When Ta2C (tantalum hemicarbide) (No. 62) is calculated with DFT (r2SCAN), the ħω_p is 2.79 eV, the root-mean-square Fermi velocity is 4.87 ×10⁵ m/s, the interconnect figure of merit ρλ is 33.3 ×10⁻¹⁶ Ω m², the ω_p,min is 2.46 eV, the largest principal plasma frequency is 3.19 eV and the best-axis ρλ is 26.2 ×10⁻¹⁶ Ω m².
We ran DFT (r2SCAN) on Zr4Au2In5 (No. 10) and found that its ħω_p is 3.24 eV, its root-mean-square Fermi velocity is 4.16 ×10⁵ m/s, its interconnect figure of merit ρλ is 21.3 ×10⁻¹⁶ Ω m², its ω_p,min is 2.08 eV, its largest principal plasma frequency is 4.57 eV and its best-axis ρλ is 11.3 ×10⁻¹⁶ Ω m².
When Ba2Mg3Ag2 (No. 12) is calculated with DFT (r2SCAN), the ħω_p is 3.67 eV, the root-mean-square Fermi velocity is 5.14 ×10⁵ m/s, the interconnect figure of merit ρλ is 20.4 ×10⁻¹⁶ Ω m², the ω_p,min is 3.01 eV, the largest principal plasma frequency is 3.97 eV and the best-axis ρλ is 16.8 ×10⁻¹⁶ Ω m².
We ran DFT (r2SCAN) on Y3Pd7P4 (C2/m) and found that its ħω_p is 2.54 eV, its root-mean-square Fermi velocity is 2.70 ×10⁵ m/s, its interconnect figure of merit ρλ is 23.1 ×10⁻¹⁶ Ω m², its ω_p,min is 2.09 eV, its largest principal plasma frequency is 2.92 eV and its best-axis ρλ is 18.1 ×10⁻¹⁶ Ω m².
We ran DFT (r2SCAN) on Ta3W (No. 123) and found that its ħω_p is 8.18 eV, its root-mean-square Fermi velocity is 6.74 ×10⁵ m/s, its interconnect figure of merit ρλ is 5.25 ×10⁻¹⁶ Ω m², its ω_p,min is 8.03 eV, its largest principal plasma frequency is 8.48 eV and its best-axis ρλ is 4.80 ×10⁻¹⁶ Ω m².
When Ba3Zn2Ge2 (No. 12) is calculated with DFT (r2SCAN), the ħω_p is 1.93 eV, the root-mean-square Fermi velocity is 2.95 ×10⁵ m/s, the interconnect figure of merit ρλ is 43.8 ×10⁻¹⁶ Ω m², the ω_p,min is 1.47 eV, the largest principal plasma frequency is 2.28 eV and the best-axis ρλ is 32.3 ×10⁻¹⁶ Ω m².
We ran DFT (r2SCAN) on YRhBi (No. 189) and found that its ħω_p is 2.29 eV, its root-mean-square Fermi velocity is 2.93 ×10⁵ m/s, its interconnect figure of merit ρλ is 30.4 ×10⁻¹⁶ Ω m², its ω_p,min is 1.98 eV, its largest principal plasma frequency is 2.81 eV and its best-axis ρλ is 20.5 ×10⁻¹⁶ Ω m².
We ran DFT (r2SCAN) on MgTiCu4Al2 (No. 123) and found that its ħω_p is 4.62 eV, its root-mean-square Fermi velocity is 6.55 ×10⁵ m/s, its interconnect figure of merit ρλ is 15.7 ×10⁻¹⁶ Ω m², its ω_p,min is 4.23 eV, its largest principal plasma frequency is 5.30 eV and its best-axis ρλ is 11.3 ×10⁻¹⁶ Ω m².
When Ra2YbB6O12 (No. 148) is calculated with DFT (r2SCAN), the ħω_p is 0.75 eV, the root-mean-square Fermi velocity is 1.50 ×10⁵ m/s, the interconnect figure of merit ρλ is 325 ×10⁻¹⁶ Ω m², the ω_p,min is 0.69 eV, the largest principal plasma frequency is 0.86 eV and the best-axis ρλ is 278 ×10⁻¹⁶ Ω m².
When HfTi2NiIr2Al3 (No. 38) is calculated with DFT (r2SCAN), the ħω_p is 1.45 eV, the root-mean-square Fermi velocity is 2.91 ×10⁵ m/s, the interconnect figure of merit ρλ is 70.1 ×10⁻¹⁶ Ω m², the ω_p,min is 0.63 eV, the largest principal plasma frequency is 2.29 eV and the best-axis ρλ is 29.0 ×10⁻¹⁶ Ω m².
When ScZr2Ni4Ge4 (No. 71) is calculated with DFT (r2SCAN), the ħω_p is 2.29 eV, the root-mean-square Fermi velocity is 2.29 ×10⁵ m/s, the interconnect figure of merit ρλ is 26.6 ×10⁻¹⁶ Ω m², the ω_p,min is 1.60 eV, the largest principal plasma frequency is 2.64 eV and the best-axis ρλ is 19.2 ×10⁻¹⁶ Ω m².
When FeNi4Rh4 (No. 139) is calculated with DFT (r2SCAN), the ħω_p is 4.56 eV, the root-mean-square Fermi velocity is 3.21 ×10⁵ m/s, the interconnect figure of merit ρλ is 9.20 ×10⁻¹⁶ Ω m², the ω_p,min is 4.28 eV, the largest principal plasma frequency is 5.07 eV and the best-axis ρλ is 7.01 ×10⁻¹⁶ Ω m².
When MgRh6Sb4 (No. 187) is calculated with DFT (r2SCAN), the ħω_p is 3.01 eV, the root-mean-square Fermi velocity is 3.66 ×10⁵ m/s, the interconnect figure of merit ρλ is 23.2 ×10⁻¹⁶ Ω m², the ω_p,min is 2.85 eV, the largest principal plasma frequency is 3.30 eV and the best-axis ρλ is 19.5 ×10⁻¹⁶ Ω m².
When Ba3In7Sn4 (No. 12) is calculated with DFT (r2SCAN), the ħω_p is 2.89 eV, the root-mean-square Fermi velocity is 5.02 ×10⁵ m/s, the interconnect figure of merit ρλ is 32.5 ×10⁻¹⁶ Ω m², the ω_p,min is 2.74 eV, the largest principal plasma frequency is 3.13 eV and the best-axis ρλ is 28.3 ×10⁻¹⁶ Ω m².
When Fe4Ru8GaSi3 (No. 166) is calculated with DFT (r2SCAN), the ħω_p is 3.64 eV, the root-mean-square Fermi velocity is 3.12 ×10⁵ m/s, the interconnect figure of merit ρλ is 13.4 ×10⁻¹⁶ Ω m², the ω_p,min is 3.44 eV, the largest principal plasma frequency is 3.73 eV and the best-axis ρλ is 12.5 ×10⁻¹⁶ Ω m².
We ran DFT (r2SCAN) on HfPt2Zn3 (P6/mmm) and found that its ħω_p is 4.96 eV, its root-mean-square Fermi velocity is 5.00 ×10⁵ m/s, its interconnect figure of merit ρλ is 11.8 ×10⁻¹⁶ Ω m², its ω_p,min is 3.71 eV, its largest principal plasma frequency is 6.80 eV and its best-axis ρλ is 7.33 ×10⁻¹⁶ Ω m².